Computed values

Within DFT-r2SCAN, Na2BeH4 (#62) is found to have a computed energy band gap of 5.03 eV. Within DFT-r2SCAN, NdRe2Fe10 (#71) (remark: 4f levels left out) is found to have a computed energy band gap of 0.00 eV.